DFT results

[r2SCAN+rVV10] HfS₂ (0001) with a VNi₃ (112) overlayer: minimum atom–atom distance between film and substrate = 2.14 Å, interfacial dipole = 0.0787 eV